First-principles data

cubic HfVF6 (Fm-3m, cubic) / r2SCAN+U / Pugh's ductility index (B/G): 2.34 / longitudinal speed of sound: 5.56 km/s / S-wave velocity V_S: 2.90 km/s / Debye velocity: 3.24 km/s / Θ_D: 376 K / κ_min: 0.96 W/(m K)
cubic MgIr2Ge (Fm-3m, cubic) / r²SCAN / electronic density of states at the Fermi level N(E_F): 0.26 per eV per atom